formula & space group & theory & result \\
\hline
AgO4I & I-42m & revPBE+D3(BJ) & cell volume V (Z = 2) 199.6 Å³; volume per atom 16.64 Å³ \\
V2SnO6 & R3m & PBE+U & unit cell volume (hexagonal axes, Z = 9) 1215 Å³ \\
CsCu3CdF12 & R3m, rhombohedral & DFT (r2SCAN) & conventional cell volume (hexagonal axes) 829.8 Å³; number of formula units Z 3; volume per atom 16.27 Å³ \\
Hf2W & C2/m, monoclinic & hybrid DFT (HSE06) & unit cell volume 240.3 Å³; number of formula units Z 4 \\
Al4P3As & Amm2, orthorhombic & DFT (PBE) & volume of the unit cell 343.9 Å³; number of formula units Z 2 \\
Cs4Li4Te3S & I4mm, tetragonal & DFT (PBEsol) & unit-cell volume (24 atoms) 763.0 Å³ \\
MgPd2Al & Fm-3m, cubic & DFT (PBE) & unit cell volume (16 atoms) 243.5 Å³; volume per atom 15.22 Å³ \\
MoRe2Se4 & P-1, triclinic & DFT (r2SCAN) & unit cell volume (Z = 2) 303.2 Å³; volume per atom 21.66 Å³ \\